Simulation summary

[MACE-MPA-0 (machine-learned potential)] Au₂CuSbSe₄ (space group I4̄2m): cell volume per atom = 26.5 A^3/atom
[r2SCAN] Hf3IrGa3 (space group Cmcm): avg. Bader vol. (Hf) = 15.3 Å3, avg. Bader vol. (Ir) = 23.7 Å3, avg. Bader vol. (Ga) = 17.8 Å3
[r2SCAN shifted to the HSE06 gap] CsNi(CN)2Cl (space group I4/mmm): threshold energy for direct absorption of 1 per micrometer = 4.19 eV, calculated blueshift of the absorption onset from the bandgap = 0.23 eV, threshold energy for direct absorption of 10 per micrometer = 4.19 eV, direct optical absorption coefficient α at λ = 589 nm = 0.00 per μm, ideal solar cell efficiency η (thickness L = 0.5 μm, direct absorption) = 0.0 %
[r2SCAN] MgGaN (space group P4/nmm): plasma energy = 6.18 eV, square root of the mean-square Fermi velocity = 14.6 ×10⁵ m/s, interconnect figure of merit ρλ = 18.9 ×10⁻¹⁶ Ω m², lowest plasma frequency ω_p = 0.81 eV, plasma frequency along the direction where it is highest = 7.55 eV, product of resistivity and electron mean free path along the most favourable axis = 12.7 ×10⁻¹⁶ Ω m²
[HSE06+BSE] Ga2TeSe (space group C2/m), sheet, 1 layer: binding energy of the lowest zero-momentum exciton = 0.529 eV, first bright exciton energy E_X = 1.943 eV
[MACE-MPA-0 (machine-learned potential)] Ca2Pb2Te3S (space group I4/mmm): elastic Debye temperature θ_D = 203.6 K
[r2SCAN+rVV10 with HSE06 band edges] film of Au(111) on Nb₂O₅(100) (B-type pentoxide structure): Schottky barrier Φ_n = 0.46 eV
[HSE06 with spin–orbit coupling] ZnGeSe₂ (space group P3m1), n-type carriers: largest ratio of power factor to scattering time at 300 K = 21 ×10¹⁰ W/(m K² s), largest ratio of power factor to scattering time at 600 K = 60 ×10¹⁰ W/(m K² s), largest ratio of power factor to scattering time at 900 K = 100 ×10¹⁰ W/(m K² s)